formula & symmetry & functional & remark & result & lab value \\
\hline
Ga3Nb4Ta & I4/mcm, tetragonal & r2SCAN & - & energy above hull (E_hull) 24 meV/atom; energy of cohesion 5.67 eV/atom; total density of states (TDOS) at EF 0.57 per eV per atom; Sommerfeld constant without mass enhancement 10.72 mJ/(mol K²); volumetric mass density 9.40 g/cm³; formation energy E_f calculated with spin–orbit coupling (SOC) -0.398 eV/atom & - \\
amorphous Co68Ta20W12 & - & r2SCAN & a learned potential made the glass; some cells are partly ordered & S_vib at T = 300 K 3.98 k_B per atom; zero point energy EZP 32.3 meV/atom & - \\
InMoO4 & I4_1md, tetragonal & PBEsol+DMFT & - & Sommerfeld coefficient 14.346 mJ/(mol K²) & - \\
RhSr6Sb2 & P-62m, hexagonal & PBEsol+DMFT & - & Sommerfeld coefficient 13.482 mJ/(mol K²) & - \\
CdTi2Br4 & C2/m, monoclinic & PBEsol+DMFT & - & Sommerfeld coefficient 6.412 mJ/(mol K²) & - \\
Ti2Ni-type RhHf2 & - & PBEsol+DMFT at 600 K with a fixed double counting, paramagnetic & - & paramagnetic DMFT band gap 0.0 eV; DMFT mass enhancement 1.01; Sommerfeld constant per formula unit calculated within DMFT 6.7 mJ/(mol K²); largest single-axis instantaneous local moment from dynamical mean-field theory 1.24 μB; max. long-lived local moment mz (DMFT, PM phase) 0.02 μB & band gap = 0 eV (Ti2Ni type, a metal, no gap), Sommerfeld coefficient = 8.16 mJ/(mol K²) (Ti2Ni type, as-cast, low-temperature specific heat) \\
D019 Mg3Y & P6_3/mmc, hexagonal & PBEsol & - & wavenumber of the lowest-lying optical phonon at the Brillouin zone centre (negative if imaginary) 65.93 cm-1; average linear thermal expansion coefficient at 300 K 16.88 ppm/°C; linear thermal expansion coefficient perpendicular to the c axis at 300 K 15.76 ppm/°C; linear thermal expansion coefficient parallel to the c axis at 300 K 19.14 ppm/°C; mode-averaged Grüneisen parameter at T = 300 K 1.315; isobaric heat capacity at 300 K 98.36 J/(mol K) & - \\
Sn2CuPd5 & Pbam, orthorhombic & r2SCAN & - & energy above hull (E_hull) 13 meV/atom; energy of cohesion 4.30 eV/atom; total density of states (TDOS) at EF 0.42 per eV per atom; Sommerfeld constant without mass enhancement 8.00 mJ/(mol K²); volumetric mass density 11.02 g/cm³; formation energy E_f calculated with spin–orbit coupling (SOC) -0.430 eV/atom & - \\